Within QSGW with the vertex, SrAgO2 [C2/m] is found to have a QP energy gap at the vertex-corrected QSGW level of 2.11 eV and a vertex-corrected QSGW direct band gap of 2.19 eV.